Simulation summary

Within PBE, zinc-blende ZnTe is found to have a volume of the conventional unit cell (8 atoms) of 236.5 Å³. Within LDA, MnIr2 (C2/m, monoclinic) (remark: not the ground state; doubtful) is found to have a conventional cell volume of 151.9 Å³ and a number of atoms in the cell of 12. CaGaPO (P3m1, trigonal) was studied in PBEsol+D3(BJ), where its unit cell volume equals 69.27 Å³ and its number of formula units Z equals 1. cubic SrTiO3 (Pm-3m) was studied in PBEsol, where its unit cell volume equals 59.13 Å³ and its number of formula units Z equals 1. Within PBEsol, CdAtCl (C2) is found to have a unit cell volume (12 atoms) of 464.7 Å³. Within SevenNet-0 (machine-learned potential), LaErIr2Al (C2) is found to have a cell volume (Z = 2) of 214.6 Å³ and a volume per atom of 21.46 Å³. CaAuCl3 (P2/m, monoclinic) was studied in r2SCAN+rVV10, where its cell volume V equals 142.8 Å³ and its number of formula units Z equals 1. Within PET-OMat-S (machine-learned potential), AgCuCdSnSe4 (I-4) is found to have a unit cell volume of 433.0 Å³, a number of formula units Z of 2 and a volume per atom of 27.06 Å³. La2LiCuZn4 (Amm2) was studied in vdW-DF2, where its unit cell volume equals 355.6 Å³ and its number of atoms in the cell equals 16. TiTaGe4 (F222, orthorhombic) was studied in PBEsol, where its cell volume (Z = 4) equals 376.5 Å³. TlGaBiI (P6_3mc, hexagonal) was studied in PET-OMAD-S (machine-learned potential), where its volume of the conventional unit cell equals 290.7 Å³ and its number of formula units Z equals 2. In2AlP2Sb (P3m1, trigonal) was studied in PBEsol, where its unit cell volume (Z = 1) equals 158.0 Å³.